Computed values

DFT (r2SCAN) run on La2Ni4AgSi3 (P-4m2) finished: bulk modulus K = 125 GPa
DFT (r2SCAN) run on tetragonal La2HfN2Te2 (No. 139) finished: elastic constant C11 = 217 GPa, elastic constant C12 = 92.0 GPa, elastic constant C13 = 27.4 GPa, elastic constant C33 = 35.7 GPa, elastic constant C44 = 36.9 GPa, elastic constant C66 = 105 GPa
r2SCAN+U run on cubic Ba4Cu6F19 (No. 197) finished: DOS at the Fermi level = 0.24 per eV per atom
DSH run on tetragonal Al2NP (No. 115) finished: calculated minimum direct band gap = 2.760 eV
MN15-L run on monoclinic Mg4TaNbN6 (No. 5) finished: calculated energy band gap = 1.93 eV
r2SCAN + SOC run on monoclinic C5H8N4O (No. 14) finished: r²SCAN energy gap with spin-orbit interaction = 4.18 eV
r2SCAN+rVV10 run on monoclinic BaInSe2 (No. 14) finished: E_form = -1.39 eV atom⁻¹
DFT (r2SCAN) run on tetragonal YAgMgF6 (No. 102) finished: frequency of the strongest IR mode = 415 cm^-1, integrated molar absorption coefficient of the strongest IR band = 508 km/mol, sum of IR intensities = 2437 km/mol, highest polar longitudinal optical phonon frequency = 545 cm^-1
DFT (r2SCAN) run on tetragonal Au2PtIn (No. 119) finished: CIELAB lightness L* = 76, CIE a* = 0.00, b* value = 0.00, metric chroma C*ab = 0.00
r2SCAN + SOC run on RbNaSb2O4 (C2) finished: spin-orbit-induced spin splitting in the valence band = 0.00 meV, conduction-band spin splitting = 10 meV
hybrid DFT (HSE06) run on monoclinic Cs2OsO2F4 (No. 12), under uniaxial strain of +2.4% in the [001] direction finished: calculated energy band gap = 3.17 eV
MACE-MPA-0 (machine-learned potential) run on rhombohedral SrGaB2O6 (No. 148) (remark: without LO-TO splitting) finished: maximum zone-center phonon frequency (no LO-TO splitting) = 1075 cm^-1
DFT (r2SCAN) run on RuSb4 (C2/m) finished: density = 7.35 g/cm3, formation energy with respect to competing phases = 57 meV atom⁻¹, E_coh = 3.41 eV atom⁻¹, DOS at the Fermi level = 0.07 per eV per atom
hybrid DFT (HSE06) run on triclinic C13HF9N2 (No. 2) finished: calculated energy band gap = 3.99 eV
r2SCAN+rVV10 run on monoclinic SiSe2 (No. 14) finished: magnetic moment per atom = 0.00 Bohr magnetons per atom
DFT (r2SCAN) run on cubic MgTiRhIr (No. 216) finished: wavelength of the reflectance dip = 390 nm, reflectance R(λ_dip) = 47 %